First-principles data

NiZn$_2$Al$_6$ [P$\bar{6}$2m] was studied in DFT (r2SCAN), where its calculated band gap equals 0.00 eV.